HfFe4Cu (F-43m) was studied in DFT (r2SCAN), where its energy above hull equals 133 meV/atom, its cohesive energy equals 4.82 eV/atom, its states at Fermi level equals 0.38 per eV per atom, its unenhanced Sommerfeld coefficient equals 5.40 mJ/(mol K²), its density equals 9.61 g/cm³ and its formation energy with spin-orbit coupling equals -0.001 eV/atom.